Calculated properties

Calculations on ordered Ga$_{0.5}$Al$_{0.5}$As [P$\bar{4}$m2, tetragonal] with PET-MAD-S 1.6+D3(BJ) (machine-learned potential) yield a conventional cell volume (8 atoms) of 180.1 Å³ and a volume per atom of 22.52 Å³.